DFT results

GaMoO3 (R-3) by r²SCAN+U -> cell volume V (hexagonal axes) 324.6 Å³, number of atoms in the cell 30
trigonal Pb2Te4Tl (P-3m1) by r²SCAN+rVV10 -> cell volume V 477.3 Å³, number of formula units Z 2
trigonal IInTe (P3m1) by r²SCAN+rVV10 -> unit-cell volume (Z = 1) 118.9 Å³
ilmenite-type potassium metaantimonate by DFT-PBE -> volume of the unit cell (hexagonal axes) 483.1 Å³, number of atoms in the cell 30
tetragonal magnesia (P4/mmm) by r²SCAN+rVV10 -> unit cell volume 30.59 Å³, number of atoms in the cell 2, volume per atom 15.29 Å³
TaTi2Ni3Al18 (C2) by SevenNet-l3i5 (machine-learned potential) (remark: doubtful: it relaxed to a cell whose proportions differ from the given one's by over 8%) -> volume of the unit cell (48 atoms) 732.9 Å³
OsP2 (Cmce) by rev-vdW-DF2 -> volume of the conventional unit cell 174.2 Å³, number of formula units Z 4
ZrMo2O8 (P-31c) by r²SCAN+rVV10 -> volume of the conventional unit cell 1010 Å³, number of formula units Z 6
cubic CrZn12 (Im-3) by SevenNet-l3i5 (machine-learned potential) (remark: not the ground state) -> cell volume V (26 atoms) 399.5 Å³
orthorhombic Pd7PtSn (Fmm2) by optPBE-vdW -> unit cell volume 576.3 Å³, number of formula units Z 4
WSnO4 (Pnna) by DFT-r2SCAN -> unit cell volume 331.1 Å³, number of formula units Z 4, volume per atom 13.80 Å³
orthorhombic Ca2NbO6Sc (Pmm2) by MACE-MPA-0 (machine-learned potential) -> unit cell volume 139.2 Å³, number of atoms in the cell 10
orthorhombic GeSi (Imm2) by MACE-MPA-0 (machine-learned potential) -> cell volume V (12 atoms) 260.6 Å³
orthorhombic AlN4Sc3 (Cmmm) by OFR2 -> cell volume 169.7 Å³, number of formula units Z 2
triclinic HTeTl (P-1) by r²SCAN+rVV10 (remark: doubtful: it relaxed to a cell whose proportions differ from the given one's by over 8%) -> conventional cell volume 178.0 Å³, number of formula units Z 2
LaCu2 (P6/mmm) by DFT-PBE -> volume of the conventional unit cell 62.94 Å³, number of atoms in the cell 3